SrCu2GeSe4 (Ama2, #40); r²SCAN; r2SCAN-calculated ε_inf 8.22
SrLa2Cu2ZnTe3Se3 (Cm, #8); r²SCAN; r2SCAN-calculated ε_inf 8.13
Mg2ZnS3 (Cc, #9); r²SCAN; r2SCAN-calculated ε_inf 4.25
Lu2Si2O7 (C2/m); r²SCAN; r2SCAN-calculated ε_inf 3.10
MgCdAlSi2N5 (P21, #4); r²SCAN; r2SCAN-calculated ε_inf 4.58
K2ZrTe3 (P21/c, #14); r²SCAN; r2SCAN-calculated ε_inf 9.03